We ran PBE on glaserite-type K$_3$ScV$_2$O$_8$ and found that its conventional cell volume (Z = 1) is 222.2 Å³.
We ran revTPSS on Heusler Pd$_2$ZrIn and found that its conventional cell volume (Z = 4) is 279.4 Å³.
We ran PBE on BaPbHf2O6 (Pmm2) and found that its conventional cell volume is 147.4 Å³, its number of formula units Z is 1 and its volume per atom is 14.74 Å³.
We ran HSE06 on SrTiF6 (Fm-3m) and found that its conventional cell volume is 632.2 Å³ and its number of atoms in the cell is 32.
We ran r2SCAN on monoclinic La$_2$Ge$_2$Si (No. 12) and found that its conventional cell volume (Z = 4) is 494.6 Å³ and its volume per atom is 24.73 Å³.
We ran PET-OMat-S (machine-learned potential) on RhCo (P-6m2) and found that its conventional cell volume is 25.43 Å³ and its number of formula units Z is 1.
When orthorhombic WMoRuNi intermetallic (No. 25) is calculated with PBEsol, the conventional cell volume is 54.81 Å³ and the number of formula units Z is 1.
When SrSc2HfO6 (P-3m1) is calculated with LDA, the conventional cell volume is 129.9 Å³ and the number of formula units Z is 1.
When monoclinic barium nitride BaN (No. 12) is calculated with r2SCAN+rVV10, the conventional cell volume (16 atoms) is 383.7 Å³.
We ran OFR2 on tetragonal V$_3$Mn$_2$Ru intermetallic (No. 123) and found that its conventional cell volume (6 atoms) is 72.48 Å³.
When La5Sn3Cl (P63/mcm) is calculated with r2SCAN, the conventional cell volume is 563.2 Å³ and the number of formula units Z is 2.
We ran HSE06+D3 on chalcopyrite AgInSe$_2$ and found that its conventional cell volume is 431.0 Å³ and its number of atoms in the cell is 16.